DFT results

According to DFT (PBEsol), SnAgMg$_{6}$ in #123 has a bulk modulus of 48 GPa.